PET-OMat-S (machine-learned potential) run on Ag2CdGeS2Se2 in Fmm2, No. 42 finished: unit-cell volume (32 atoms) = 812.8 Å³
DFT (PBE) run on Li2PdBi in F-43m finished: volume of the unit cell = 284.5 Å³, number of atoms in the cell = 16
PET-OMat-S (machine-learned potential) run on P2PdW in P6_3/mmc, No. 194 finished: cell volume V (Z = 2) = 123.1 Å³
r2SCAN meta-GGA run on antimony telluroiodide in P3m1, No. 156 finished: unit cell volume = 114.9 Å³, number of atoms in the cell = 3, volume per atom = 38.31 Å³
EAM (force field) run on CuPt in Pmmn, No. 59 finished: volume of the unit cell (4 atoms) = 51.57 Å³
rev-vdW-DF2 run on Sn3Si3C4Ge2 in P3m1 finished: unit cell volume = 201.9 Å³, number of atoms in the cell = 12
r2SCAN+D4 run on Bi2STe2 in C2/m, No. 12 finished: unit cell volume = 321.1 Å³, number of atoms in the cell = 10, volume per atom = 32.11 Å³
AM05 run on C14 HfMn2 in P6_3/mmc, No. 194 finished: volume of the unit cell = 161.3 Å³, number of atoms in the cell = 12
r2SCAN meta-GGA run on nickel finished: cell volume (4 atoms) = 42.07 Å³
r2SCAN meta-GGA run on Cd5Te7Zn2 in Imm2, No. 44 finished: unit-cell volume (28 atoms) = 930.0 Å³
r2SCAN meta-GGA run on Al2InN3 in I-4m2, No. 119 finished: volume of the conventional unit cell = 143.5 Å³, number of atoms in the cell = 12
r2SCAN+rVV10 run on Cl5K4Na in R-3m, No. 166 finished: cell volume (hexagonal axes) = 849.9 Å³, number of formula units Z = 3
HSE06 hybrid DFT run on Ir3RhTa2Ti2 in Fmmm, No. 69 finished: volume of the conventional unit cell = 488.5 Å³, number of formula units Z = 4
SCAN+rVV10 run on Au8NbV in Cmmm, No. 65 finished: unit-cell volume (20 atoms) = 333.8 Å³
r2SCAN meta-GGA run on Nowotny–Juza AsLiMg finished: unit-cell volume = 234.4 Å³, number of formula units Z = 4, volume per atom = 19.53 Å³
PET-OMAD-S+D3(BJ) (machine-learned potential) run on Ga3InSe3Te in P3m1, No. 156 finished: cell volume (8 atoms) = 202.4 Å³
optB88-vdW run on SrCd2As2 in R-3m finished: unit cell volume (hexagonal axes) = 414.0 Å³, number of formula units Z = 3, volume per atom = 27.60 Å³
r2SCAN meta-GGA run on MgMnSe6Zn4 in P-6, No. 174 finished: unit cell volume = 278.3 Å³, number of atoms in the cell = 12
r2SCAN+D4 run on body-centered cubic potassium finished: volume of the unit cell = 150.2 Å³, number of atoms in the cell = 2
DFT (PBEsol) run on TiCo4Ge3 in I4/mmm finished: unit cell volume = 190.5 Å³, number of formula units Z = 2
DFT (PBEsol) run on MgMnPd2 in R-3m finished: volume of the conventional unit cell (hexagonal axes) = 178.3 Å³, number of formula units Z = 3
LAK run on Ba2LaTaO6 in P4/mmm finished: volume of the unit cell (10 atoms) = 171.3 Å³, volume per atom = 17.13 Å³
DFT (PBEsol) run on Co2NbTi in P4/mmm, No. 123 finished: cell volume = 53.54 Å³, number of formula units Z = 1
r2SCAN meta-GGA run on SrRu2SiBi2 in P21/m finished: volume of the unit cell = 1709 Å³, number of formula units Z = 12